[r2SCAN+D3(BJ)-ATM] Sn2S3Se in C2/m: unit cell volume = 586.3 Å³, number of formula units Z = 4
[Stillinger-Weber (force field)] monoclinic ordered Cd0.4Zn0.6Te0.2S0.2Se0.6 in Pm: conventional cell volume = 503.4 Å³, number of atoms in the cell = 20
[DFT-PBEsol] LuOs3B2 in P6/mmm: unit cell volume (Z = 1) = 77.70 Å³
[DFT-r2SCAN] tetragonal Ag2CuAsS4 in I-4: volume of the unit cell = 335.5 Å³, number of atoms in the cell = 16, volume per atom = 20.97 Å³
[DFT-r2SCAN] cubic TaMo3 in Fm-3m: volume of the conventional unit cell = 257.8 Å³, number of atoms in the cell = 16
[rVV10] AuF2 in Cmce: unit cell volume = 189.0 Å³, number of atoms in the cell = 12
[DFT-PBEsol] cubic trigermanium tetranitride in I-43d: unit cell volume (28 atoms) = 315.5 Å³
[DFT-PBEsol] tetragonal YScTa2O8 in I-4: unit cell volume (Z = 2) = 273.8 Å³, volume per atom = 11.41 Å³
[BLYP] cubic Ba2NbIrO6 in Fm-3m: volume of the unit cell (40 atoms) = 571.2 Å³, volume per atom = 14.28 Å³
[DFT-r2SCAN] trigonal KBiGeTe3 in P3m1: cell volume (6 atoms) = 202.4 Å³, volume per atom = 33.73 Å³
[DFT (LDA)] FeB-type titanium monosilicide in Pnma: volume of the conventional unit cell = 113.2 Å³, number of atoms in the cell = 8
[DFT-PBE] cubic Cs2ReI6 in Fm-3m: conventional cell volume (36 atoms) = 1652 Å³, volume per atom = 45.88 Å³
[r2SCAN+rVV10] hexagonal YZr2Te3 in P-6m2: conventional cell volume (6 atoms) = 153.7 Å³
[r2SCAN+U] orthorhombic Co2AsO6 in Pnn2: cell volume V (Z = 2) = 164.0 Å³
[DFT-PBE] RbKNiSb2 in Cmcm: cell volume V (20 atoms) = 664.0 Å³
[DFT-r2SCAN] MgHf2H6 in R-3m: unit cell volume (hexagonal axes, 27 atoms) = 231.1 Å³